CaRh4Ge2 (P4_2/mnm); r²SCAN; nearest-neighbour bond length d(Rh–Ge) 2.49 Å; nearest-neighbour bond length d(Ca–Ge) 2.96 Å
Cs6Au2BrCl3 (C2/m); r2SCAN+rVV10 shifted to the HSE06 gap; n(589 nm) at 36° from c 1.84; index of refraction at 589 nm along a principal axis tilted 50° from a 1.85; refractive index n_b at 589 nm 1.85
Rb3Tb2HoTe6 (C2/m); r2SCAN+rVV10; electron effective mass m_e* along the a direction 0.41 m0; electron mass parallel to the b-axis 0.41 m0; electron effective mass perpendicular to the ab plane 0.71 m0
melt-quenched amorphous Al2O3, Si_O center, mean over sites, Fermi level at the valence band's top, against Si and O2 molecules; r²SCAN (remark: the same calculation in HSE06 failed its lab check; a learned potential made the glass); formation energy for q = +2 3.38 eV; formation energy for q = +1 6.23 eV; formation energy for q = 0 8.98 eV; formation energy for q = -1 13.14 eV; formation energy for q = -2 16.81 eV
In4PAs3 (11-20) (R-3m), 9.9 Å film; DFT-LDA; mean density of states in a window of roughly ±0.2 eV centred on E_F 0.457 states/eV per atom
pyrochlore Gd2Zr2O7, He_i center; r²SCAN; binding energy E_b of one inserted He atom -1.01 eV; volume occupied by a single inserted He atom 3.3 Å3; M_tot(host cell + one He atom) − M_tot(host cell) 0.00 Bohr magnetons
WMoSeS3 (P3m1), free carriers (electrons); r2SCAN with spin–orbit coupling (remark: The undoped crystal's own electrons and holes change the coefficient by 10 μV/K or more up to 10¹⁸ per cm³ at 900 K, and the second set's often at heavier doping and lower temperature too. Those values hang on the gap, and on giving electrons and holes the same relaxation time. r2SCAN usually makes a gap too narrow. HSE06 gives these bands a gap of 1.08 eV); Seebeck coefficient (1e+18 cm⁻³ doping, 600 K) -551 μV/K; Seebeck coefficient (1e+19 cm⁻³ doping, 600 K) -355 μV/K; Seebeck coefficient (1e+20 cm⁻³ doping, 600 K) -169 μV/K; Seebeck coefficient (1e+21 cm⁻³ doping, 600 K) -97 μV/K
Ba3Mn2As2Te2 (R-3m); r2SCAN+rVV10; magnetization M 0.00 μB/atom
Ga-1212 Sr2EuCu2GaO7; r2SCAN+U; E_f -2.31 eV per atom
MgNiB4 (Pbam); r²SCAN; reflectivity (450 nm) 41 %; reflectivity (550 nm) 40 %; reflectivity (633 nm) 40 %; reflectivity (650 nm) 39 %
AgC2N3 (P3121), (11-20) surface, ending in N over 2 C, 2 N, N, 2 Ag (out of Ag3C2N4) and 2 C, from the bulk band edges; HSE; conduction band minimum below the vacuum level 3.04 eV
TlSe-type KInS2; r²SCAN; DOS-weighted average of E − E_VBM over occupied S 3p states -1.45 eV
InxGa1−xP (x = 0.875)–InxGa1−xP (x = 0.4375) heterointerface (substrate: GaAs(001)); HSE06 with spin–orbit coupling; conduction-band offset (In0.4375Ga0.5625P minus In0.875Ga0.125P) 0.323 eV; valence-band offset (In0.875Ga0.125P minus In0.4375Ga0.5625P) 0.139 eV; computed energy gap of In0.875Ga0.125P 1.49 eV; computed energy gap of In0.4375Ga0.5625P 1.95 eV
LiYF4 (I41/a); r²SCAN; computed V(∂E_g^dir/∂V) -5.67 eV; incompressibility K 86.4 GPa [expt.: bulk modulus 81 GPa]
HgZn2S2Se (P3m1), Zn_Hg⁰ center (next to 1 S and 3 Se), 36-atom cell; mBJ; computed maximum gap around the Fermi energy 1.173 eV; computed ε(lowest unoccupied) − ε(highest occupied) 1.173 eV
TaMoO5 (C2/c); r2SCAN+U; modulus of rigidity (G) 92 GPa; elastic modulus (E) 240 GPa
crystalline Zr3YC4 on amorphous HfO2 with 2 O/nm² between them; r2SCAN with HSE06 band edges (remark: a learned potential made the glass; doubtful); hole Schottky barrier 4.456 eV
Ba2SrIn3Ge3H3 (R3); r²SCAN; V/N 23.3 Å3/atom
Nb(110)/Cs2S(001); r2SCAN+rVV10; closest atomic contact across the interface 2.51 Å; dipole-induced potential shift at the interface 3.87 eV
Mg14AlSb (P-6m2); r²SCAN; V/N 22.1 Å3/atom
PbNbF6 (C2/m); r2SCAN shifted to the HSE06 gap; long-wavelength refractive index 1.55; clamped-ion dielectric permittivity ε(∞) 2.39; index of refraction at 589 nm 1.60; long-wavelength Δn 0.019; optical birefringence at 589 nm 0.046; E_onset (direct absorption, α = 1/μm) 2.32 eV
Hf2MnCo (P4/mmm); r²SCAN; logarithmic volume derivative of the magnetic moment 2.99; incompressibility K 158 GPa
Sr2Pt2Au (Immm); r²SCAN; modulus of rigidity (G) 29.7 GPa; elastic modulus (E) 79.6 GPa; Poisson's ratio 0.34; theoretical density 10.6 g cm⁻³; incompressibility K 80.9 GPa; elastic anisotropy (universal index) 0.69
Ba4RhAuZn2 (P-6m2); r2SCAN+rVV10; 5p orbital population per Ba atom (occupied states) 6.0; occupied Ba 5p band centre relative to E_F -14.31 eV; 4d orbital population per Rh atom (occupied states) 9.0; occupied Rh 4d band centre relative to E_F -1.86 eV; 5d orbital population per Au atom (occupied states) 9.8; occupied Au 5d band centre relative to E_F -4.98 eV